Computed values

Compound; Symmetry; Theory; Result
AlSr2SbSe5; Cmc2_1; r²SCAN+rVV10; "average partial charge on strontium by Bader partitioning 1.53 e; average partial charge on aluminum by Bader partitioning 2.20 e; average partial charge on antimony by Bader partitioning 1.05 e; average partial charge on selenium by Bader partitioning -1.26 e"
AuCuSb; P4/nmm; r2SCAN meta-GGA; "average partial charge on copper by Bader partitioning 0.23 e; average partial charge on gold by Bader partitioning -0.56 e; average partial charge on antimony by Bader partitioning 0.33 e"
GaBaGe; P-6m2; r2SCAN meta-GGA; "average partial charge on barium by Bader partitioning 1.19 e; average partial charge on gallium by Bader partitioning -0.29 e; average partial charge on germanium by Bader partitioning -0.89 e"
InAu5Zr6; Immm; r2SCAN meta-GGA; "average partial charge on zirconium by Bader partitioning 1.35 e; average partial charge on gold by Bader partitioning -1.51 e; average partial charge on indium by Bader partitioning -0.55 e"
Bi2FeGaO6; P21/c; r²SCAN+U; "average partial charge on bismuth by Bader partitioning 1.97 e; average partial charge on iron by Bader partitioning 1.91 e; average partial charge on gallium by Bader partitioning 1.99 e; average partial charge on oxygen by Bader partitioning -1.31 e"
C16H20O; P2_1; r²SCAN+rVV10; "average partial charge on carbon by Bader partitioning 0.01 e; average partial charge on hydrogen by Bader partitioning 0.05 e; average partial charge on oxygen by Bader partitioning -1.19 e"
Li2ZnGeS4; Pna21; r2SCAN meta-GGA; "average partial charge on lithium by Bader partitioning 0.89 e; average partial charge on zinc by Bader partitioning 0.97 e; average partial charge on germanium by Bader partitioning 1.47 e; average partial charge on sulfur by Bader partitioning -1.05 e"
C7H2BrCl2N; P21/c; r²SCAN+rVV10; "average partial charge on carbon by Bader partitioning 0.19 e; average partial charge on hydrogen by Bader partitioning 0.13 e; average partial charge on nitrogen by Bader partitioning -1.24 e; average partial charge on bromine by Bader partitioning 0.01 e; average partial charge on chlorine by Bader partitioning -0.19 e"